DFT results

Ca3MgAg8 in R3m, no. 160 / r²SCAN / Ag–Ag nearest-neighbor distance 2.81 Å / nearest-neighbour Ca–Ag distance 3.19 Å / nearest-neighbour Mg–Ag distance 3.23 Å
FeV5Te12 in P21/m, no. 11 / r²SCAN+rVV10 / nearest-neighbour Fe–Te distance 2.63 Å / nearest-neighbour V–Te distance 2.65 Å
Rb3PrPm2S6 in C2/m, no. 12 / r²SCAN+rVV10 / nearest-neighbour Pm–S distance 2.84 Å / nearest-neighbour Pr–S distance 2.88 Å / nearest-neighbour Rb–S distance 3.31 Å
Y5ZrAg4 in P4/mmm, no. 123 / r²SCAN / nearest-neighbour Y–Ag distance 3.12 Å / nearest-neighbour Y–Zr distance 3.38 Å
Ca3Pt3Zn in Cmcm, no. 63 / r²SCAN / nearest-neighbour Pt–Zn distance 2.55 Å / Pt–Pt nearest-neighbor distance 2.68 Å / nearest-neighbour Ca–Pt distance 2.97 Å
CuAs7PS7Cl in P21/c / r²SCAN+rVV10 / nearest-neighbour P–S distance 2.09 Å / nearest-neighbour Cu–P distance 2.18 Å / nearest-neighbour As–S distance 2.23 Å / nearest-neighbour Cu–Cl distance 2.33 Å
LiInSnCl4 in P21/m / r²SCAN+rVV10 / nearest-neighbour Li–Cl distance 2.28 Å / nearest-neighbour Sn–Cl distance 2.53 Å / nearest-neighbour In–Cl distance 2.80 Å
C22H22MnN8O6S2 in P-1, no. 2 / r²SCAN+rVV10 / nearest-neighbour N–H distance 1.02 Å / nearest-neighbour C–H distance 1.08 Å / nearest-neighbour C–N distance 1.32 Å / C–C nearest-neighbor distance 1.37 Å / nearest-neighbour O–S distance 1.46 Å / nearest-neighbour Mn–O distance 2.19 Å
C22H24Cl4Cu2N6S2 in P-1, no. 2 / r²SCAN+rVV10 / nearest-neighbour H–C distance 1.08 Å / nearest-neighbour N–C distance 1.15 Å / nearest-neighbour C–S distance 1.80 Å / nearest-neighbour N–Cu distance 2.01 Å / nearest-neighbour Cu–Cl distance 2.27 Å
C8H9N3S in P21, no. 4 / r²SCAN+rVV10 / nearest-neighbour H–N distance 1.02 Å / nearest-neighbour C–H distance 1.08 Å / nearest-neighbour C–N distance 1.30 Å / C–C nearest-neighbor distance 1.39 Å / nearest-neighbour C–S distance 1.74 Å
V4SnC2Sb in P-6m2, no. 187 / r²SCAN / nearest-neighbour V–C distance 2.06 Å / nearest-neighbour V–Sb distance 2.84 Å / nearest-neighbour V–Sn distance 2.88 Å
SnP3O9 in P312 / r²SCAN / nearest-neighbour P–O distance 1.47 Å / nearest-neighbour Sn–O distance 2.03 Å
Li4Sr3P4 in Immm, no. 71 / r²SCAN / P–P nearest-neighbor distance 2.27 Å / nearest-neighbour Li–P distance 2.62 Å / nearest-neighbour Li–Sr distance 3.10 Å / nearest-neighbour Sr–P distance 3.10 Å
La2CoO5 in Pnma, no. 62 / r²SCAN+U / nearest-neighbour Co–O distance 1.75 Å / nearest-neighbour La–O distance 2.34 Å
BaAu2InBi in I-4m2, no. 119 / r²SCAN+rVV10 / Au–Au nearest-neighbor distance 2.71 Å / nearest-neighbour Au–Bi distance 2.90 Å / nearest-neighbour Au–In distance 2.90 Å / nearest-neighbour Ba–Au distance 3.62 Å
YbYGe2O7 in C2, no. 5 / r²SCAN / nearest-neighbour Ge–O distance 1.74 Å / nearest-neighbour Yb–O distance 2.21 Å / nearest-neighbour Y–O distance 2.24 Å
Sc6Rh5In in Immm, no. 71 / r²SCAN / nearest-neighbour Sc–Rh distance 2.77 Å / nearest-neighbour Sc–In distance 2.89 Å
Ti5V in Amm2, no. 38 / r²SCAN / nearest-neighbour Ti–V distance 2.72 Å / Ti–Ti nearest-neighbor distance 2.73 Å
Y4GaSe3 in Cmmm, no. 65 / r²SCAN / nearest-neighbour Y–Ga distance 2.82 Å / nearest-neighbour Y–Se distance 2.91 Å
Cs3SbTe4 in I-43m, no. 217 / r²SCAN+rVV10 / nearest-neighbour Sb–Te distance 2.75 Å / nearest-neighbour Cs–Te distance 3.70 Å
KBiZnTe3 in P21/m / r²SCAN+rVV10 / nearest-neighbour Zn–Te distance 2.63 Å / nearest-neighbour Bi–Te distance 2.98 Å / nearest-neighbour K–Te distance 3.54 Å
C6H8ClNO in P21/c, no. 14 / r²SCAN+rVV10 / nearest-neighbour H–O distance 0.99 Å / nearest-neighbour H–N distance 1.04 Å / nearest-neighbour C–H distance 1.08 Å / nearest-neighbour C–N distance 1.34 Å / nearest-neighbour H–Cl distance 2.03 Å
Y2Sc2Sn2O in I4/mmm / r²SCAN / nearest-neighbour Sc–O distance 2.18 Å / nearest-neighbour Y–O distance 2.78 Å / nearest-neighbour Sc–Sn distance 3.07 Å
Na3AgU2Te6 in C2/m / r²SCAN+rVV10 / nearest-neighbour U–Te distance 3.05 Å / nearest-neighbour Ag–Te distance 3.10 Å / nearest-neighbour Na–Te distance 3.17 Å